Computed values

Q: What does HISS+SOC give for hexagonal PtAs [P63/mmc, No. 194]?
A: The unit cell volume is 68.85 Å³, the number of atoms in the cell is 4 and the volume per atom is 17.21 Å³.

Q: What does MS0 give for tetragonal perovskite HfSrO3?
A: The cell volume is 272.2 Å³ and the number of formula units Z is 4.

Q: What does r2SCAN+rVV10 give for tetragonal InAuI4 [I-4, No. 82]?
A: The volume of the conventional unit cell is 466.9 Å³ and the number of atoms in the cell is 12.

Q: What does PBE0 give for antifluorite Li2Se?
A: The conventional cell volume is 213.2 Å³, the number of formula units Z is 4 and the volume per atom is 17.77 Å³.

Task: estimate the HSE06 result for tetragonal CrC4 [P4/mnc, No. 128] (remark: doubtful).
Answer: conventional cell volume (Z = 2) 97.44 Å³ and volume per atom 9.744 Å³

Task: estimate the LDA result for PbSn [R-3m].
Answer: unit cell volume (hexagonal axes, 24 atoms) 842.2 Å³

Q: What does r2SCAN give for Na3B3O4(OH)4 [Cc]?
A: The unit cell volume is 675.4 Å³, the number of atoms in the cell is 72 and the volume per atom is 9.380 Å³.

Q: What does PBEsol give for tetragonal GeO2 [I41/amd, No. 141]?
A: The cell volume V (12 atoms) is 126.3 Å³.

Task: estimate the PW91 result for rhombohedral Zr2Li5 [R-3m, No. 166].
Answer: unit cell volume (hexagonal axes) 415.1 Å³ and number of atoms in the cell 21

Task: estimate the PBE result for tetragonal Ga3NSb2 [I-4m2, No. 119].
Answer: conventional cell volume 280.0 Å³, number of formula units Z 2 and volume per atom 23.34 Å³

Q: What does r2SCAN+rVV10 give for tetragonal Ta7Zr [P4/mmm, No. 123]?
A: The volume of the conventional unit cell is 147.1 Å³ and the number of formula units Z is 1.

Q: What does PBE0 give for La5Si3 [I4/mcm]?
A: The unit cell volume (Z = 4) is 896.6 Å³ and the volume per atom is 28.02 Å³.

Task: estimate the vdW-DF3-opt2 result for VH [Cccm].
Answer: cell volume V 62.58 Å³, number of atoms in the cell 8 and volume per atom 7.822 Å³

Q: What does r2SCAN+rVV10 give for rhombohedral SnSr2I6 [R-3m, No. 166]?
A: The unit-cell volume (hexagonal axes, 27 atoms) is 1187 Å³.

Q: What does HSE06 give for tetragonal VAu2AgSe4 [P-42m, No. 111]?
A: The volume of the unit cell (Z = 1) is 229.0 Å³ and the volume per atom is 28.62 Å³.

Q: What does PBEsol give for FePd3Si2 [P21/m]?
A: The cell volume is 159.2 Å³ and the number of formula units Z is 2.

Q: What does r2SCAN+rVV10 give for orthorhombic NiCuHf2 [Amm2, No. 38]?
A: The unit cell volume (Z = 2) is 130.2 Å³ and the volume per atom is 16.28 Å³.

Q: What does r2SCAN give for fcc Ir [Fm-3m, No. 225]?
A: The unit-cell volume is 56.80 Å³, the number of atoms in the cell is 4 and the volume per atom is 14.20 Å³.

Q: What does PBE give for rock-salt MgSe [Fm-3m]?
A: The unit cell volume is 171.1 Å³ and the number of formula units Z is 4.

Task: estimate the r2SCAN result for Ag2ScAlO4 [P-3m1].
Answer: unit cell volume (Z = 1) 99.03 Å³

Q: What does SevenNet-0 (machine-learned potential) give for orthorhombic CuCoNb [Imma, No. 74]?
A: The unit cell volume is 157.9 Å³ and the number of atoms in the cell is 12.

Q: What does PBEsol give for trigonal CuCd5 [P-3m1, No. 164]?
A: The unit cell volume is 114.7 Å³ and the number of atoms in the cell is 6.

Task: estimate the MACE-MPA-0 (machine-learned potential) result for orthorhombic Ru2Mo [Cmcm, No. 63].
Answer: volume of the conventional unit cell 174.8 Å³, number of atoms in the cell 12 and volume per atom 14.57 Å³

Task: estimate the PET-OMAD-S (machine-learned potential) result for AuIn [Cm].
Answer: unit cell volume (12 atoms) 246.6 Å³